{"formula": "Pr₂Ti₃O₈Cl₂", "sg": "Pbcn", "xc": "r2SCAN meta-GGA", "splitting of the top two valence bands [eV]": 0.00}
{"formula": "BaPdS₂", "sg": "Cmcm", "xc": "r2SCAN+rVV10", "electron mass parallel to the c-axis [m₀]": 0.38, "electron effective mass along [100] [m₀]": 0.75, "electron effective mass along b [m₀]": 0.88}
{"formula": "tetragonal Ni₂B(101) on a cubic BaO(100) substrate", "xc": "r2SCAN+rVV10", "shortest interfacial contact distance [Å]": 1.95, "interface dipole barrier [eV]": 3.04}
{"formula": "BaLa₂Ti₃O₁₀", "sg": "Cmcm", "case": "electrons", "xc": "r2SCAN + SOC", "S (900 K, doping 1e+18 cm⁻³) [uV/K]": -580, "S (900 K, doping 1e+19 cm⁻³) [uV/K]": -381, "S (900 K, doping 1e+20 cm⁻³) [uV/K]": -186, "S (900 K, doping 1e+21 cm⁻³) [uV/K]": -73}
{"formula": "Sc2Ni2Si", "sg": "Immm", "xc": "DFT-LDA", "cell volume per atom [Å^3/atom]": 14.5}
{"formula": "ordered PbSe₀.₅Te₀.₅", "case": "sheet", "xc": "GGA-PBEsol", "remark": "doubtful", "ionization potential (IP) [eV]": 4.45}
{"formula": "ScCu₅In₇", "sg": "Imm2", "xc": "r2SCAN meta-GGA", "L*": 88, "a* value": -1, "b*": 0.00, "CIELAB chroma C*": 1}
{"formula": "Sc6Al2O", "sg": "Fm-3m", "case": "(111) surface, 10.1 Å film", "xc": "HSE06 hybrid DFT", "theoretical energy gap [eV]": 0.00}
{"formula": "V2CrRh5", "sg": "Pbam", "xc": "r2SCAN meta-GGA", "magnitude of the Cr quadrupole coupling constant [MHz]": 6.36, "highest zero-field quadrupole resonance frequency of the Cr nuclei [MHz]": 3.46}
{"formula": "RbBa₃Ce₃PaAs₈", "sg": "R-3m", "case": "temperature: 300", "xc": "Boltzmann equation in PET-OMat, on a structure that the potential relaxed and DFT didn't", "isotropic average of the lattice thermal conductivity κl at 300 K from MLP-based BTE calculations [W m-1 K-1]": 3.61, "lattice thermal conductivity along the most conductive direction at 300 K from the Boltzmann transport equation with a machine-learned potential [W m-1 K-1]": 4.41, "smallest principal value of the MLIP-based BTE lattice thermal conductivity tensor at 300 K [W m-1 K-1]": 3.21, "κL,max/κL,min at 300 K (MLIP, BTE)": 1.37, "orientation-averaged phonon thermal conductivity at 300 K excluding phonon-isotope scattering (BTE with MLIP force constants) [W m-1 K-1]": 3.63, "average phonon linewidth as a percentage of frequency at 300 K from a BTE calculation with a machine learning potential (MLP) [%]": 0.94}
{"formula": "Li2Np2VS6", "sg": "C2/m", "xc": "r2SCAN meta-GGA", "shortest V–S distance [Å]": 2.51, "shortest Li–S distance [Å]": 2.61, "shortest Np–S distance [Å]": 2.68}
{"formula": "FrNaCdS2", "sg": "I-4m2", "xc": "r2SCAN+rVV10 shifted to the HSE06 gap", "refractive index at 589 nm (E ⊥ c)": 2.25, "n (E ∥ c, λ = 589 nm)": 2.21}
{"formula": "Pb₃Hg₂Te₅", "sg": "R-3m", "xc": "PET-MAD-S 1.6 (machine-learned potential)", "remark": "without LO-TO splitting", "maximum zone-center phonon frequency (no LO-TO splitting) [cm-1]": 108}
{"formula": "Ca₂La₂Ir", "sg": "P4/mmm", "xc": "GGA-PBEsol", "average DOS within approximately ±0.4 eV of the Fermi level [states/eV per atom]": 0.942, "ω_max(Γ) of the simulation cell [cm-1]": 225.6}
{"formula": "FePt₂Zn(110) slab", "sg": "P4/mmm", "case": "7.8 Å film", "xc": "SevenNet-0 (machine-learned potential)", "surface energy [J/m²]": 1.02}
{"formula": "BaMgBi₂", "sg": "I4/mmm", "xc": "r2SCAN+rVV10", "remark": "metallic, and in good metals electrons carry most of the heat", "bulk-to-shear modulus ratio": 1.36, "compressional wave velocity [km s⁻¹]": 3.14, "shear sound velocity [km s⁻¹]": 1.91, "Debye sound velocity vD [km s⁻¹]": 2.11, "ΘD [K]": 194, "theoretical minimum κL [W m-1 K-1]": 0.37}
{"formula": "KNbB₂O₆", "sg": "Pmn2₁", "xc": "r2SCAN meta-GGA", "electronic band gap at the r2SCAN level without SOC [eV]": 3.90}
{"formula": "Sr2Rh3", "sg": "Cmce", "xc": "r2SCAN meta-GGA", "Rh 4d orbital occupancy per atom": 8.6, "occupied Rh 4d band center relative to the Fermi level [eV]": -2.01}
{"formula": "AlTaO4", "sg": "C2/m", "case": "O 1s core level, reference: IrO2, in space group 136", "xc": "r2SCAN meta-GGA", "core-level binding energy referenced to the VBM [eV]": 528.26, "BE shift [eV]": -1.74, "initial-state term of the binding energy shift ΔEB [eV]": -3.75, "core-level shift due to final-state effects [eV]": 2.01}
{"formula": "BaMgZn₂In₂", "sg": "P-3m1", "xc": "r2SCAN meta-GGA", "enthalpy of formation [eV/atom]": -0.32}
{"formula": "Ba₃Au₂In", "sg": "P4/mmm", "xc": "r2SCAN meta-GGA", "real dielectric function ε1(633 nm)": -4.3, "imaginary part of the dielectric constant at a wavelength of 633 nm": 8.6}
{"formula": "Sc₂GeSe", "sg": "R-3m", "xc": "Meep, on r2SCAN", "wire grid polarizer contrast ratio at 365 nm [dB]": 23.3, "transmittance of the wire-grid polariser at a wavelength of 365 nm [%]": 66}
{"formula": "tetradymite (Bi₂Te₂S)", "sg": "R-3m", "xc": "r2SCAN+rVV10", "average Bi Bader charge [e]": 0.95, "average Te Bader charge [e]": -0.45, "average S Bader charge [e]": -1.00}
{"formula": "CuGeP₂", "sg": "I-42d", "case": "+2% biaxial strain in the (001) plane", "xc": "r2SCAN+rVV10", "average DOS within approximately ±0.2 eV of the Fermi level [states/eV per atom]": 0.497}
{"formula": "CsPuGeSe₃", "sg": "P2₁/m", "xc": "r2SCAN+rVV10", "net magnetic moment μ [μB/atom]": 0.83}
{"formula": "GaAs", "case": "B_Ga-O_As", "xc": "r2SCAN meta-GGA", "remark": "the host may rearrange around O_As(-1)", "binding energy (energy released on pairing) for B_Ga× + O_As′ → (B_Ga-O_As)′ [eV]": 0.73}
{"formula": "Bi₂O₂S(010) slab", "sg": "Pnnm", "case": "outermost layer half a layer of S, subsurface Bi, from the bulk band edges", "xc": "HSE06 hybrid DFT", "CBM depth below vacuum [eV]": 4.38}
{"formula": "Cr₅Ga", "sg": "Cmmm", "xc": "r2SCAN meta-GGA", "electron density-of-states effective mass [m₀]": 1.3, "electron effective density of states (Nc) at 300 K [per cm³]": 3.6e+19, "energy of the next same-spin conduction band above the lowest conduction band [eV]": 0.26, "valence-band hole effective mass [m₀]": 1.0, "mh* (DOS) [m₀]": 2.1, "Nv at 300 K [per cm³]": 7.9e+19}
{"formula": "CdAs2", "sg": "I4122", "xc": "HSE06 hybrid DFT", "theoretical energy gap [eV]": 0.94, "observed": "band gap = 1.0 eV (tetragonal)"}
{"formula": "Ta₂Ru₃In", "sg": "P4/mmm", "xc": "r2SCAN meta-GGA", "saturation magnetic polarisation Js [T]": 0.046, "spin polarization at EF [%]": 30}
{"formula": "CaBiMn2O6", "sg": "Pmn21", "xc": "HSE06 hybrid DFT", "theoretical energy gap [eV]": 0.00}
{"formula": "(ClF₂)(BF₄)", "sg": "P2₁/c", "xc": "r2SCAN+rVV10", "hull distance [meV atom⁻¹]": 0.0, "cohesive energy [eV/atom]": 3.53, "D_calc [g/cc]": 2.58}